Simulation summary

CdSnP2 (P-4m2) by DFT (PBEsol) -> volume of the unit cell 99.76 Å³, number of formula units Z 1
VPd (Pmma) by DFT (PBEsol) -> volume of the unit cell 54.57 Å³, number of formula units Z 2
SnMoSSe3 (P3m1) by PBE+D3(BJ) -> volume of the unit cell 128.4 Å³, number of formula units Z 1
ordered Zr0.8Ti0.2Zn (P4/mmm) by DFT (r2SCAN) -> volume of the unit cell 177.2 Å³, number of atoms in the cell 10
TiGe2 (Cmcm) by PET-OMat-S (machine-learned potential) -> volume of the unit cell (12 atoms) 196.7 Å³
HfZrCO (R3m) by HSEsol+SOC -> volume of the unit cell (hexagonal axes, Z = 3) 146.7 Å³, volume per atom 12.22 Å³
PtGa3 (Cmcm) by DFT (r2SCAN) -> volume of the unit cell (16 atoms) 266.6 Å³, volume per atom 16.66 Å³
BaNbP2O8 (C2/m) by MACE-MPA-0 (machine-learned potential) -> volume of the unit cell (24 atoms) 369.5 Å³, volume per atom 15.40 Å³
Hf2PdPt3Au2 (C222) by vdW-DF2 -> volume of the unit cell (16 atoms) 295.8 Å³
La4CoSn8 (Pmm2) by DFT (r2SCAN) -> volume of the unit cell 368.6 Å³, number of atoms in the cell 13
Mo13O33 (P1) by r2SCAN+U -> volume of the unit cell (92 atoms) 1236 Å³
NaLiBa2As2 (Ibam) by DFT (r2SCAN) -> volume of the unit cell (24 atoms) 681.4 Å³
ZrTaN2 (P-6m2) by PET-OMAD-S (machine-learned potential) -> volume of the unit cell 44.07 Å³, number of formula units Z 1
zinc-blende InAs (F-43m) by DFT (PBE) -> volume of the unit cell 239.7 Å³, number of formula units Z 4, volume per atom 29.96 Å³
B3InSb3As (Pmm2) by DFT (PBEsol) -> volume of the unit cell 161.2 Å³, number of atoms in the cell 8
Pb5C3 (Pmm2) by PET-MAD-S 1.6 (machine-learned potential) -> volume of the unit cell 186.3 Å³, number of atoms in the cell 8
ordered Si1.5Ge0.5C (Cc) by CHGNet 0.3.0 (machine-learned potential) -> volume of the unit cell 317.0 Å³, number of atoms in the cell 24, volume per atom 13.21 Å³
Pt2CuAl (P4/mmm) by DFT-LDA -> volume of the unit cell 53.08 Å³, number of atoms in the cell 4
KNO3 (R3m) by rMS-RPBEl -> volume of the unit cell (hexagonal axes, Z = 3) 279.0 Å³, volume per atom 18.60 Å³
Nb5Ga3 (I4/mcm) by DFT-LDA -> volume of the unit cell (Z = 4) 514.6 Å³, volume per atom 16.08 Å³
In2GaSbAs2 (P3m1) by DFT (PBEsol) -> volume of the unit cell (Z = 1) 170.9 Å³
Sr4ZnIn3 (P4/mmm) by DFT (r2SCAN) -> volume of the unit cell 260.2 Å³, number of atoms in the cell 8, volume per atom 32.52 Å³
Ir3Si (I4/mcm) by MS1 -> volume of the unit cell (Z = 4) 214.9 Å³
InSb (Pa-3) by CHGNet 0.3.0 (machine-learned potential) -> volume of the unit cell (16 atoms) 538.8 Å³
orthorhombic-I ZrO2 (Pbca) by PET-OMat-S (machine-learned potential) -> volume of the unit cell 276.0 Å³, number of atoms in the cell 24
Ti4CSe (F222) by DFT (PBE) -> volume of the unit cell 403.1 Å³, number of atoms in the cell 24
TcO3F (P21/c) by DFT (PBE) -> volume of the unit cell 330.4 Å³, number of formula units Z 4
InAl3As4 (Pm) by DFT (PBEsol) -> volume of the unit cell 192.9 Å³, number of formula units Z 1
beta-quartz GeO2 (P6222) by MACE-MPA-0 (machine-learned potential) -> volume of the unit cell (9 atoms) 150.9 Å³
AcPdP (P63/mmc) by DFT (r2SCAN) -> volume of the unit cell 136.9 Å³, number of atoms in the cell 6
TiMoCo6Al4 (I4/mmm) by DFT (PBEsol) -> volume of the unit cell (24 atoms) 280.3 Å³
BeCu2GeTe4 (I-4) by r2SCAN+D3(BJ) -> volume of the unit cell 402.0 Å³, number of atoms in the cell 16, volume per atom 25.12 Å³